Q: What does r²SCAN+rVV10 give for rhombohedral NaGdSe2 in R-3m, rhombohedral?
A: The quadrupole coupling size (Gd) is 59.8 MHz, the highest NQR line (Gd) is 29.9 MHz, the field gradient Vzz (Se) is 0.013 ×10²¹ V/m² and the field gradient's asymmetry (Se) is 0.30.

Task: estimate the DFT (r2SCAN) result for rubidium carnallite (RbMgCl3·6H2O).
Answer: quadrupole coupling size (Mg) 1.15 MHz and highest NQR line (Mg) 0.328 MHz

Task: estimate the DFT (r2SCAN) result for hexagonal TiCrP in P-62m, hexagonal.
Answer: quadrupole coupling size (Cr) 10.8 MHz and highest NQR line (Cr) 5.43 MHz

Q: What does DFT (r2SCAN) give for hexagonal Co3Ni3Pt in P63/m, hexagonal?
A: The quadrupole coupling size (Ni) is 5.18 MHz and the highest NQR line (Ni) is 2.61 MHz.

Q: What does DFT (r2SCAN) give for monoclinic Ag8ZnAl2 in C2/m, monoclinic?
A: The quadrupole coupling size (Al) is 2.11 MHz and the highest NQR line (Al) is 0.633 MHz.

Task: estimate the r²SCAN+U result for tetragonal Bi2CoO6 in P42/mnm, tetragonal.
Answer: quadrupole coupling size (Co) 113 MHz and highest NQR line (Co) 24.2 MHz

Q: What does DFT (r2SCAN) give for rhombohedral La2Pd6GeB in R-3m, rhombohedral?
A: The quadrupole coupling size (Pd) is 166 MHz, the highest NQR line (Pd) is 47.5 MHz, the field gradient Vzz (Ge) is -6.78 ×10²¹ V/m², the field gradient's asymmetry (Ge) is 0.00, the quadrupole coupling size (Ge) is 32.1 MHz and the highest NQR line (Ge) is 5.36 MHz.

Q: What does DFT (r2SCAN) give for orthorhombic Ni6RuGa in Fmmm, orthorhombic?
A: The quadrupole coupling size (Ga) is 20.7 MHz and the highest NQR line (Ga) is 10.7 MHz.

Q: What does r²SCAN+rVV10 give for triclinic C16H19BrO2S in P-1, triclinic?
A: The quadrupole coupling size (Br) is 547 MHz and the highest NQR line (Br) is 273 MHz.

Task: estimate the DFT (r2SCAN) result for hexagonal Mg14ZnBi in P-6m2, hexagonal.
Answer: quadrupole coupling size (Bi) 191 MHz and highest NQR line (Bi) 31.8 MHz

Task: estimate the DFT (r2SCAN) result for tetragonal Mg4Ru in I4/m, tetragonal.
Answer: quadrupole coupling size (Ru) 52.9 MHz and highest NQR line (Ru) 15.9 MHz

Q: What does DFT (r2SCAN) give for tetragonal EuRu2GeAs in I4mm, tetragonal?
A: The quadrupole coupling size (Ru) is 33.8 MHz, the highest NQR line (Ru) is 9.96 MHz, the field gradient Vzz (Ge) is 10.5 ×10²¹ V/m², the field gradient's asymmetry (Ge) is 0.00, the quadrupole coupling size (Ge) is 49.8 MHz and the highest NQR line (Ge) is 8.29 MHz.

Task: estimate the DFT (r2SCAN) result for trigonal BaLaCu2Si2 in P-3m1, trigonal.
Answer: quadrupole coupling size (La) 19.7 MHz, highest NQR line (La) 4.22 MHz, field gradient Vzz (Cu) 6.53 ×10²¹ V/m², field gradient's asymmetry (Cu) 0.00, quadrupole coupling size (Cu) 34.7 MHz and highest NQR line (Cu) 17.4 MHz

Task: estimate the DFT (r2SCAN) result for hexagonal Sc2O2Te in P63/mmc, hexagonal.
Answer: quadrupole coupling size (O) 1.47 MHz, highest NQR line (O) 0.442 MHz, field gradient Vzz (Te) 11.8 ×10²¹ V/m² and field gradient's asymmetry (Te) 0.00

Task: estimate the DFT (r2SCAN) result for tetragonal Hf2MnNi9 in P4/mmm, tetragonal.
Answer: quadrupole coupling size (Mn) 2.51 MHz and highest NQR line (Mn) 0.753 MHz

Task: estimate the DFT (r2SCAN) result for BaCuGa in P213.
Answer: quadrupole coupling size (Cu) 33.8 MHz, highest NQR line (Cu) 16.9 MHz, field gradient Vzz (Ga) 8.96 ×10²¹ V/m², field gradient's asymmetry (Ga) 0.00, quadrupole coupling size (Ga) 37.0 MHz and highest NQR line (Ga) 18.5 MHz

Q: What does DFT (r2SCAN) give for hexagonal HfPt2Zn3 in P6/mmm, hexagonal?
A: The quadrupole coupling size (Zn) is 22.1 MHz and the highest NQR line (Zn) is 6.14 MHz.

Q: What does DFT (r2SCAN) give for triclinic MoGaAl in P-1, triclinic?
A: The quadrupole coupling size (Ga) is 24.7 MHz, the highest NQR line (Ga) is 13.9 MHz, the field gradient Vzz (Al) is -2.78 ×10²¹ V/m², the field gradient's asymmetry (Al) is 0.44, the quadrupole coupling size (Al) is 9.86 MHz and the highest NQR line (Al) is 2.85 MHz.

Task: estimate the DFT (r2SCAN) result for tetragonal MgCo2Ga in P4/mmm, tetragonal.
Answer: quadrupole coupling size (Co) 14.8 MHz, highest NQR line (Co) 3.13 MHz, field gradient Vzz (Ga) 2.75 ×10²¹ V/m², field gradient's asymmetry (Ga) 0.00, quadrupole coupling size (Ga) 11.4 MHz and highest NQR line (Ga) 5.69 MHz

Q: What does DFT (r2SCAN) give for tetragonal SrNiAsH in P4/nmm, tetragonal?
A: The quadrupole coupling size (Ni) is 4.48 MHz, the highest NQR line (Ni) is 2.24 MHz, the field gradient Vzz (As) is 2.45 ×10²¹ V/m², the field gradient's asymmetry (As) is 0.00, the quadrupole coupling size (As) is 18.4 MHz and the highest NQR line (As) is 9.20 MHz.

Q: What does DFT (r2SCAN) give for monoclinic TlFeVS3 in P21/m, monoclinic?
A: The quadrupole coupling size (V) is 3.82 MHz and the highest NQR line (V) is 0.783 MHz.

Q: What does DFT (r2SCAN) give for orthorhombic CaY2Ge4O12 in Cmme, orthorhombic?
A: The quadrupole coupling size (Ge) is 51.0 MHz and the highest NQR line (Ge) is 8.31 MHz.

Q: What does r²SCAN+U give for tetragonal MgGaTiO4 in P4122, tetragonal?
A: The quadrupole coupling size (Ga) is 5.66 MHz, the highest NQR line (Ga) is 3.26 MHz, the field gradient Vzz (Ti) is -7.88 ×10²¹ V/m², the field gradient's asymmetry (Ti) is 0.40, the quadrupole coupling size (Ti) is 47.1 MHz and the highest NQR line (Ti) is 9.92 MHz.

Q: What does r²SCAN+rVV10 give for monoclinic C10H20Cl2N2O2Si2 in P21/c, monoclinic?
A: The quadrupole coupling size (Cl) is 24.1 MHz and the highest NQR line (Cl) is 12.1 MHz.

Q: What does DFT (r2SCAN) give for rhombohedral Cs2HfTe3O12 in R-3m, rhombohedral?
A: The quadrupole coupling size (Hf) is 1115 MHz, the highest NQR line (Hf) is 239 MHz, the field gradient Vzz (Te) is -18.1 ×10²¹ V/m² and the field gradient's asymmetry (Te) is 0.30.

Q: What does DFT (r2SCAN) give for hexagonal CePdSb in P63/mmc, hexagonal?
A: The quadrupole coupling size (Sb) is 128 MHz and the highest NQR line (Sb) is 38.4 MHz.

Task: estimate the DFT (r2SCAN) result for tetragonal CaZn2In2 in I4/mmm, tetragonal.
Answer: quadrupole coupling size (Zn) 10.5 MHz, highest NQR line (Zn) 3.16 MHz, field gradient Vzz (In) -6.37 ×10²¹ V/m², field gradient's asymmetry (In) 0.00, quadrupole coupling size (In) 119 MHz and highest NQR line (In) 19.8 MHz

Task: estimate the r²SCAN+rVV10 result for tetragonal Ba4GaAs4 in P42/nmc, tetragonal.
Answer: quadrupole coupling size (Ga) 3.26 MHz, highest NQR line (Ga) 1.63 MHz, field gradient Vzz (As) 13.4 ×10²¹ V/m², field gradient's asymmetry (As) 0.22, quadrupole coupling size (As) 101 MHz and highest NQR line (As) 50.9 MHz

Q: What does DFT (r2SCAN) give for orthorhombic Ti2Ni2Ga in Immm, orthorhombic?
A: The quadrupole coupling size (Ni) is 19.2 MHz, the highest NQR line (Ni) is 11.0 MHz, the field gradient Vzz (Ga) is 8.45 ×10²¹ V/m², the field gradient's asymmetry (Ga) is 0.51, the quadrupole coupling size (Ga) is 34.9 MHz and the highest NQR line (Ga) is 18.2 MHz.

Q: What does DFT (r2SCAN) give for MgTi2Se4 in C2/m?
A: The quadrupole coupling size (Ti) is 17.3 MHz and the highest NQR line (Ti) is 3.70 MHz.

Q: What does DFT (r2SCAN) give for rhombohedral YBi(BO3)2 in R-3, rhombohedral?
A: The quadrupole coupling size (O) is 3.61 MHz and the highest NQR line (O) is 0.993 MHz.

Q: What does r²SCAN+rVV10 give for orthorhombic NaAuBr4·2H2O in Pnma, orthorhombic?
A: The quadrupole coupling size (O) is 9.14 MHz and the highest NQR line (O) is 2.50 MHz.